compound, space group, theory, remark, result
La3Ru2Zn4, C2/m, optB88-vdW, -, cell volume 408.0 Å³; number of formula units Z 2; volume per atom 22.66 Å³
sodium neptunium oxide Na5Np3O12, P-62m, r2SCAN meta-GGA, -, unit cell volume (20 atoms) 274.6 Å³; volume per atom 13.73 Å³
C14 Laves phase Fe2Ta, -, BEEF-vdW, -, cell volume (12 atoms) 158.8 Å³
BTaC2, R3m, MACE-MPA-0 (machine-learned potential), doubtful: it relaxed to a cell whose proportions differ from the given one's by over 8%, unit-cell volume (hexagonal axes) 117.1 Å³; number of atoms in the cell 12; volume per atom 9.756 Å³
SnGe2SiO8, Immm, r2SCAN meta-GGA, -, unit cell volume 232.1 Å³; number of atoms in the cell 24
indium hafnium zirconium silicide In2HfZrSi2, P-3m1, SevenNet-0 (machine-learned potential), -, unit cell volume 116.9 Å³; number of formula units Z 1
Al3AsS3, Cm, DFT (PBEsol), -, cell volume V 310.2 Å³; number of formula units Z 2
tungsten molybdenum sulfide WMo3S8, Pm, PBE+D3(BJ), -, unit cell volume 210.0 Å³; number of formula units Z 1
InSbS2, P2/m, DFT (PBEsol), -, cell volume (8 atoms) 193.9 Å³
iron titanium sulfide FeTi3S6, R-3, r2SCAN meta-GGA, -, unit cell volume (hexagonal axes) 528.0 Å³; number of formula units Z 3; volume per atom 17.60 Å³
YHfPt2In intermetallic, P42/mnm, r2SCAN meta-GGA, -, volume of the conventional unit cell (20 atoms) 406.8 Å³
cesium silver chloride Cs2AgCl, Cmcm, r2SCAN meta-GGA, -, cell volume V 714.3 Å³; number of atoms in the cell 16; volume per atom 44.64 Å³
Pb3Sn2Se2Te3, Imm2, DFT (PBEsol), -, volume of the unit cell (Z = 2) 610.6 Å³; volume per atom 30.53 Å³
Sn2GeC, Pmm2, PBE+D3(BJ), -, conventional cell volume 85.68 Å³; number of formula units Z 1; volume per atom 21.42 Å³
AlGaAsSb, Pmc21, DFT (PBEsol), -, cell volume V 205.5 Å³; number of formula units Z 2
indium silver oxide In3Ag5O4, P2, DFT (PBE), -, cell volume V (12 atoms) 237.9 Å³
KCoS2, P21/c, r2SCAN meta-GGA, -, unit-cell volume 388.8 Å³; number of formula units Z 4
calcium gold antimonide Ca2AuSb, Fm-3m, vdW-DF3-opt2, -, conventional cell volume 410.5 Å³; number of atoms in the cell 16; volume per atom 25.66 Å³
LiH2N, P-421m, r²SCAN+D3(BJ), -, cell volume V 56.85 Å³; number of formula units Z 2
barium lead tin oxide BaPbSn2O6, Amm2, DFT (PBEsol), -, conventional cell volume 278.0 Å³; number of formula units Z 2; volume per atom 13.90 Å³
manganese iron fluoride Mn2Fe3F15, C2, r²SCAN+U, -, cell volume V (80 atoms) 1016 Å³
Ti3PdIn4 intermetallic, P4/mmm, r2SCAN meta-GGA, -, cell volume V 150.1 Å³; number of atoms in the cell 8
Ru5Pt3 intermetallic, P-6m2, r2SCAN meta-GGA, -, unit-cell volume (8 atoms) 114.1 Å³; volume per atom 14.27 Å³
As2Te2S, R3m, r²SCAN+rVV10, -, volume of the conventional unit cell (hexagonal axes) 375.9 Å³; number of formula units Z 3
lithium scandium copper oxide LiScCu2O4, P4/mmm, PET-OMat-S (machine-learned potential), -, conventional cell volume 83.41 Å³; number of formula units Z 1
indium scandium sulfide InScS3, P63/mmc, SevenNet-0 (machine-learned potential), -, volume of the conventional unit cell 236.9 Å³; number of atoms in the cell 10
Rb2K(TeO3)F, Cm, r2SCAN meta-GGA, -, unit cell volume (16 atoms) 343.7 Å³
CdBrF, P4/nmm, r2SCAN meta-GGA, -, cell volume V 118.6 Å³; number of atoms in the cell 6; volume per atom 19.77 Å³
CuHf, Pm-3m, r2SCAN meta-GGA, -, unit cell volume (Z = 1) 33.16 Å³
Zn2SnO4, I-42d, r2SCAN meta-GGA, -, cell volume 356.2 Å³; number of formula units Z 4
rock-salt YSe, Fm-3m, SCAN, -, cell volume 190.1 Å³; number of formula units Z 4; volume per atom 23.77 Å³
CrPdSbO6, P42nm, r2SCAN meta-GGA, -, unit cell volume 192.8 Å³; number of formula units Z 2; volume per atom 10.71 Å³